Calculated properties

Crystal; Space group; Method; Result; experiment
YMnGeO5; #2; r2SCAN+U; "energy above the convex hull 18 meV atom⁻¹; density 5.20 g/cm^3"; -
cobalt rhenium oxide (CoRe2O8); #164; r2SCAN+U+rVV10; "energy above the convex hull 0.0 meV atom⁻¹; density 5.50 g/cm^3; formation energy with SOC -1.701 eV/atom"; CoRe2O8 (phase not stated): density 5.33 g/cm³
lithium magnesium bromide (Li2MgBr4); #65; r2SCAN meta-GGA; "energy above the convex hull 2 meV atom⁻¹; cohesive energy 3.18 eV/atom; density 3.58 g/cm^3"; -
bismuth iron protactinium oxide (BiFePaO5); #15; r2SCAN+U; "energy above the convex hull 201 meV atom⁻¹; density 8.14 g/cm^3; formation energy with SOC -2.331 eV/atom"; -
Zn2MnTaO6; P1; r2SCAN+U; "energy above the convex hull 56 meV atom⁻¹; density 7.15 g/cm^3; formation energy with SOC -2.276 eV/atom"; -
cadmium protactinium plutonium oxide (CdPaPuO6); #102; r2SCAN+U; "energy above the convex hull 86 meV atom⁻¹; density 8.48 g/cm^3"; -
BiCoSe; P213; r2SCAN meta-GGA; "energy above the convex hull 115 meV atom⁻¹; cohesive energy 3.30 eV/atom; density 9.99 g/cm^3; formation energy with SOC -0.094 eV/atom"; -
sodium calcium lead chloride (Na2CaPbCl6); #146; r2SCAN+rVV10; "energy above the convex hull 32 meV atom⁻¹; cohesive energy 3.65 eV/atom; density 3.14 g/cm^3; formation energy with SOC -2.077 eV/atom"; -
Li2Fe(CO3)(PO4); #2; r2SCAN+U; "energy above the convex hull 15 meV atom⁻¹; density 2.88 g/cm^3"; -
Al2B12H12; #202; r2SCAN meta-GGA; "energy above the convex hull 59 meV atom⁻¹; cohesive energy 4.29 eV/atom; density 1.14 g/cm^3"; -
rubidium chromium molybdenum fluoride (RbCrMoF6); #15; r2SCAN+U; "energy above the convex hull 91 meV atom⁻¹; density 3.51 g/cm^3"; -
ZnFe2(SO4)4·14H2O; #2; r2SCAN+U+rVV10; "energy above the convex hull 1 meV atom⁻¹; density 2.32 g/cm^3"; density 2.206 g/cm³ (lishizhenite)
K2Po(OH)6; #148; r2SCAN meta-GGA; "energy above the convex hull 5 meV atom⁻¹; cohesive energy 3.58 eV/atom; density 3.79 g/cm^3; formation energy with SOC -1.208 eV/atom"; -
rubidium magnesium plutonium selenide (RbMgPuSe3); #63; r2SCAN+rVV10; "energy above the convex hull 36 meV atom⁻¹; cohesive energy 4.08 eV/atom; density 5.38 g/cm^3; formation energy with SOC -1.650 eV/atom"; -
Rb2ThS3; C2/m; r2SCAN+rVV10; "energy above the convex hull 0.0 meV atom⁻¹; cohesive energy 4.83 eV/atom; density 4.47 g/cm^3; formation energy with SOC -1.954 eV/atom"; -
Tl2SeS; Fmmm; r2SCAN+rVV10; "energy above the convex hull 4 meV atom⁻¹; cohesive energy 2.97 eV/atom; density 7.96 g/cm^3; formation energy with SOC -0.302 eV/atom"; -